PBEsol predicts that Cd3Mg2S3Se2 (No. 160) has a bulk modulus of 55 GPa.

r²SCAN gives Bi2GeIn4Te (No. 121) a bulk modulus of 39 GPa.

r²SCAN predicts that the Y-Co-Zn compound Y2Co2Zn3 (No. 12) has a bulk modulus of 89 GPa.

r²SCAN gives GaNO2Zn2 (No. 36) a bulk modulus of 160 GPa.

HSE06 predicts that the Sc-Os-Ni compound Sc2OsNi (No. 123) has a bulk modulus of 136 GPa.

PBEsol gives Ti6N5 (C2/m) a bulk modulus of 250 GPa.

HSE06 predicts that the Mg-Zn-La-In compound MgZnLa2In2 (No. 71) has a bulk modulus of 48 GPa.

r2SCAN+rVV10 predicts that Sr5GeSb2 (Pnma) has a bulk modulus of 30 GPa.

r²SCAN gives Nb2F5 (Im-3m) a bulk modulus of 75 GPa.

r2SCAN+rVV10 gives Cs3Nb2Br9 (P63/mmc) a bulk modulus of 16 GPa.

r2SCAN+U predicts that HMnO5S (No. 15) has a bulk modulus of 48 GPa.

r²SCAN gives the Fe-Ni-Pt compound FeNiPt2 (No. 123) a bulk modulus of 232 GPa.

PBEsol predicts that the Ti-V-Ru compound TiV2Ru (No. 71) has a bulk modulus of 214 GPa.

r²SCAN predicts that the titanium nickel arsenide Ti3Ni4As4 (No. 6) has a bulk modulus of 152 GPa.

PBEsol gives the zinc beryllium molybdenum nitride ZnBe3Mo4N8 (No. 8) a bulk modulus of 283 GPa.

r²SCAN gives the hafnium zirconium oxide HfZr2O (No. 52) a bulk modulus of 146 GPa.

r²SCAN predicts that Ba4C4F2MgN8 (No. 14) has a bulk modulus of 68 GPa.

r²SCAN gives Ge2InNbO8 (No. 119) a bulk modulus of 215 GPa.

rev-vdW-DF2 gives AlSeF (P-1) a bulk modulus of 26 GPa.

PET-MAD-S 1.6 (machine-learned potential) predicts that the Ag-Y compound AgY2 (No. 123) has a bulk modulus of 51 GPa.

r²SCAN predicts that the tungsten boride W3B2 (No. 127) has a bulk modulus of 350 GPa.

PET-OMAD-S (machine-learned potential) gives the tungsten cobalt boride W2CoB2 (No. 71) a bulk modulus of 321 GPa.

r²SCAN predicts that the Ta-W-Ru compound Ta4W3Ru (No. 47) has a bulk modulus of 264 GPa.

r²SCAN predicts that BaLaNbO6Zn (No. 1) has a bulk modulus of 146 GPa.